Within PBEsol, Re3Os in Pm-3n is found to have a formation energy of 0.22 eV/atom.